Computed values

Q: What does r2SCAN+rVV10 give for GaPSe3S [P1] (at 300 K)?
A: The grain-interior phonon thermal conductivity parallel to a at 100 nm grain size is 2.4 W/m-K, the b-axis lattice thermal conductivity of a single 100 nm grain is 2.4 W/m-K and the lattice thermal conductivity along the c axis within a single 100 nm grain is 2.9 W/m-K.

Q: What does r²SCAN give for praseodymium yttrium sulfide (PrY3S6) [P2_1/m] (at 600 K)?
A: The grain-interior phonon thermal conductivity parallel to a at 100 nm grain size is 1.1 W/m-K, the b-axis lattice thermal conductivity of a single 100 nm grain is 2.0 W/m-K and the lattice thermal conductivity along the c axis within a single 100 nm grain is 1.4 W/m-K.

Q: What does r²SCAN give for LaMnN2 [Pmmn] (at 600 K)?
A: The grain-interior phonon thermal conductivity parallel to a at 100 nm grain size is 2.8 W/m-K, the b-axis lattice thermal conductivity of a single 100 nm grain is 4.9 W/m-K and the lattice thermal conductivity along the c axis within a single 100 nm grain is 2.0 W/m-K.

Task: estimate the r2SCAN+rVV10 result for SiAsSe3 [R-3] (at 300 K).
Answer: grain-interior phonon thermal conductivity parallel to a at 100 nm grain size 1.8 W/m-K, b-axis lattice thermal conductivity of a single 100 nm grain 1.8 W/m-K and lattice thermal conductivity along the c axis within a single 100 nm grain 0.34 W/m-K

Task: estimate the r²SCAN result for CaPt(BO3)2 [R-3] (at 300 K).
Answer: grain-interior phonon thermal conductivity parallel to a at 100 nm grain size 11 W/m-K, b-axis lattice thermal conductivity of a single 100 nm grain 11 W/m-K and lattice thermal conductivity along the c axis within a single 100 nm grain 4.0 W/m-K

Q: What does r²SCAN give for Ba4Ta2WO12 [R3m] (at 300 K)?
A: The grain-interior phonon thermal conductivity parallel to a at 100 nm grain size is 2.8 W/m-K, the b-axis lattice thermal conductivity of a single 100 nm grain is 2.8 W/m-K and the lattice thermal conductivity along the c axis within a single 100 nm grain is 1.5 W/m-K.

Task: estimate the r2SCAN+U result for O4SiV2 [Pnma] (at 600 K).
Answer: grain-interior phonon thermal conductivity parallel to a at 100 nm grain size 4.6 W/m-K, b-axis lattice thermal conductivity of a single 100 nm grain 6.1 W/m-K and lattice thermal conductivity along the c axis within a single 100 nm grain 7.9 W/m-K

Task: estimate the r²SCAN result for ordered In0.5Al0.5F3 [R-3] (at 600 K).
Answer: grain-interior phonon thermal conductivity parallel to a at 100 nm grain size 2.3 W/m-K, b-axis lattice thermal conductivity of a single 100 nm grain 2.3 W/m-K and lattice thermal conductivity along the c axis within a single 100 nm grain 3.0 W/m-K

Task: estimate the r²SCAN result for B2HfO6Sr [R-3] (at 300 K).
Answer: grain-interior phonon thermal conductivity parallel to a at 100 nm grain size 4.2 W/m-K, b-axis lattice thermal conductivity of a single 100 nm grain 4.2 W/m-K and lattice thermal conductivity along the c axis within a single 100 nm grain 2.5 W/m-K

Task: estimate the r²SCAN result for Ba3N4O9Si6 [P3] (at 300 K).
Answer: grain-interior phonon thermal conductivity parallel to a at 100 nm grain size 2.7 W/m-K, b-axis lattice thermal conductivity of a single 100 nm grain 2.7 W/m-K and lattice thermal conductivity along the c axis within a single 100 nm grain 1.6 W/m-K

Task: estimate the r²SCAN result for O5SiZn2 [Imm2] (at 600 K).
Answer: grain-interior phonon thermal conductivity parallel to a at 100 nm grain size 1.5 W/m-K, b-axis lattice thermal conductivity of a single 100 nm grain 1.7 W/m-K and lattice thermal conductivity along the c axis within a single 100 nm grain 1.5 W/m-K

Q: What does r²SCAN give for platinum phosphide (PtP2) [Pnnm] (at 600 K)?
A: The grain-interior phonon thermal conductivity parallel to a at 100 nm grain size is 13 W/m-K, the b-axis lattice thermal conductivity of a single 100 nm grain is 15 W/m-K and the lattice thermal conductivity along the c axis within a single 100 nm grain is 21 W/m-K.

Q: What does r²SCAN give for erbium beryllium chromium sulfide (Er3BeCrS7) [P6_3] (at 300 K)?
A: The grain-interior phonon thermal conductivity parallel to a at 100 nm grain size is 0.90 W/m-K, the b-axis lattice thermal conductivity of a single 100 nm grain is 0.90 W/m-K and the lattice thermal conductivity along the c axis within a single 100 nm grain is 2.0 W/m-K.

Q: What does r²SCAN give for Ca2TiO4 [Pnma] (at 600 K)?
A: The grain-interior phonon thermal conductivity parallel to a at 100 nm grain size is 1.9 W/m-K, the b-axis lattice thermal conductivity of a single 100 nm grain is 3.2 W/m-K and the lattice thermal conductivity along the c axis within a single 100 nm grain is 3.1 W/m-K.

Task: estimate the r2SCAN+rVV10 result for Se5Te [C2] (at 300 K).
Answer: grain-interior phonon thermal conductivity parallel to a at 100 nm grain size 0.67 W/m-K, b-axis lattice thermal conductivity of a single 100 nm grain 0.81 W/m-K and lattice thermal conductivity along the c axis within a single 100 nm grain 2.2 W/m-K

Q: What does r2SCAN+rVV10 give for In2Se2Te2Zn [C2] (at 300 K)?
A: The grain-interior phonon thermal conductivity parallel to a at 100 nm grain size is 3.0 W/m-K, the b-axis lattice thermal conductivity of a single 100 nm grain is 2.1 W/m-K and the lattice thermal conductivity along the c axis within a single 100 nm grain is 2.5 W/m-K.

Q: What does r2SCAN+rVV10 give for CsSmS2 [R-3m] (at 300 K)?
A: The grain-interior phonon thermal conductivity parallel to a at 100 nm grain size is 3.0 W/m-K, the b-axis lattice thermal conductivity of a single 100 nm grain is 3.0 W/m-K and the lattice thermal conductivity along the c axis within a single 100 nm grain is 1.7 W/m-K.

Q: What does r²SCAN give for Be2GeP4Si [I-4] (at 300 K)?
A: The grain-interior phonon thermal conductivity parallel to a at 100 nm grain size is 19 W/m-K, the b-axis lattice thermal conductivity of a single 100 nm grain is 19 W/m-K and the lattice thermal conductivity along the c axis within a single 100 nm grain is 16 W/m-K.

Task: estimate the r²SCAN result for Mg2InSbN4 [Pmn21] (at 600 K).
Answer: grain-interior phonon thermal conductivity parallel to a at 100 nm grain size 14 W/m-K, b-axis lattice thermal conductivity of a single 100 nm grain 6.0 W/m-K and lattice thermal conductivity along the c axis within a single 100 nm grain 9.1 W/m-K

Q: What does r²SCAN give for platinum aluminum chromium oxide (PtAlCrO6) [P4_2nm] (at 300 K) (remark: metallic, and in good metals electrons carry most of the heat; the lattice part leaves out scattering by electrons, so may be too high)?
A: The grain-interior phonon thermal conductivity parallel to a at 100 nm grain size is 13 W/m-K, the b-axis lattice thermal conductivity of a single 100 nm grain is 13 W/m-K and the lattice thermal conductivity along the c axis within a single 100 nm grain is 15 W/m-K.

Task: estimate the r2SCAN+U result for CoNi2O6Te [R3] (at 300 K).
Answer: grain-interior phonon thermal conductivity parallel to a at 100 nm grain size 6.2 W/m-K, b-axis lattice thermal conductivity of a single 100 nm grain 6.2 W/m-K and lattice thermal conductivity along the c axis within a single 100 nm grain 5.9 W/m-K

Q: What does r²SCAN give for poitevinite (CuSO4·H2O) (at 300 K)?
A: The b-axis lattice thermal conductivity of a single 100 nm grain is 1.8 W/m-K and the lattice thermal conductivity along the c axis within a single 100 nm grain is 1.9 W/m-K.

Task: estimate the r²SCAN result for Pb2O3 [P21/c] (at 300 K).
Answer: grain-interior phonon thermal conductivity parallel to a at 100 nm grain size 1.4 W/m-K, b-axis lattice thermal conductivity of a single 100 nm grain 1.7 W/m-K and lattice thermal conductivity along the c axis within a single 100 nm grain 1.7 W/m-K

Task: estimate the r²SCAN result for yttrium scandium oxide (Y3ScO6) [Cmc2_1] (at 300 K).
Answer: grain-interior phonon thermal conductivity parallel to a at 100 nm grain size 3.0 W/m-K, b-axis lattice thermal conductivity of a single 100 nm grain 2.6 W/m-K and lattice thermal conductivity along the c axis within a single 100 nm grain 4.0 W/m-K

Task: estimate the r²SCAN result for CdZr4(PO4)6 [R-3] (at 300 K).
Answer: lattice thermal conductivity along the c axis within a single 100 nm grain 1.0 W/m-K

Task: estimate the r²SCAN result for potassium chromium sulfide (KCrS2) [R-3m] (at 600 K).
Answer: grain-interior phonon thermal conductivity parallel to a at 100 nm grain size 4.7 W/m-K, b-axis lattice thermal conductivity of a single 100 nm grain 4.7 W/m-K and lattice thermal conductivity along the c axis within a single 100 nm grain 2.0 W/m-K

Q: What does r²SCAN give for yttrium silver oxide (YAgO2) [P6_3/mmc] (at 300 K)?
A: The grain-interior phonon thermal conductivity parallel to a at 100 nm grain size is 8.3 W/m-K, the b-axis lattice thermal conductivity of a single 100 nm grain is 8.3 W/m-K and the lattice thermal conductivity along the c axis within a single 100 nm grain is 14 W/m-K.

Q: What does r²SCAN give for LaBiO2Te [I4mm] (at 300 K)?
A: The grain-interior phonon thermal conductivity parallel to a at 100 nm grain size is 2.2 W/m-K, the b-axis lattice thermal conductivity of a single 100 nm grain is 2.2 W/m-K and the lattice thermal conductivity along the c axis within a single 100 nm grain is 0.61 W/m-K.

Q: What does r²SCAN give for silver zinc gallium sulfide (AgZn2GaS4) [I-42m] (at 300 K)?
A: The grain-interior phonon thermal conductivity parallel to a at 100 nm grain size is 2.6 W/m-K, the b-axis lattice thermal conductivity of a single 100 nm grain is 2.6 W/m-K and the lattice thermal conductivity along the c axis within a single 100 nm grain is 2.4 W/m-K.

Q: What does r²SCAN give for scandium sulfide (Sc2S3) [C2/m] (at 300 K)?
A: The grain-interior phonon thermal conductivity parallel to a at 100 nm grain size is 3.9 W/m-K, the b-axis lattice thermal conductivity of a single 100 nm grain is 3.8 W/m-K and the lattice thermal conductivity along the c axis within a single 100 nm grain is 3.1 W/m-K.

Q: What does r²SCAN give for Ba3Al2N4 [Pnna] (at 300 K)?
A: The grain-interior phonon thermal conductivity parallel to a at 100 nm grain size is 1.4 W/m-K, the b-axis lattice thermal conductivity of a single 100 nm grain is 5.2 W/m-K and the lattice thermal conductivity along the c axis within a single 100 nm grain is 1.3 W/m-K.

Task: estimate the r²SCAN result for TiGeO4 [I-4m2] (at 600 K).
Answer: grain-interior phonon thermal conductivity parallel to a at 100 nm grain size 8.1 W/m-K, b-axis lattice thermal conductivity of a single 100 nm grain 8.1 W/m-K and lattice thermal conductivity along the c axis within a single 100 nm grain 4.8 W/m-K